## AgZnInS3 (Cm)
AMSET without the carriers' screening of phonons (r2SCAN's bands fitted to HSE06's, with spin-orbit coupling) results
share of polar phonons in the pure crystal's scattering of electrons at 600 K: 95 %
ratio of the best axis's peak power factor with electrons at 600 K by AMSET to the worst axis's at that doping: 1.1
peak power factor with electrons at 600 K by AMSET along the best axis: 4.3 μW/(cm K²)
conductivity with 10¹⁹ electrons per cm³ at 600 K by AMSET: 117 S/cm
mobility with 10¹⁹ electrons per cm³ at 600 K by AMSET: 73 cm²/(V s)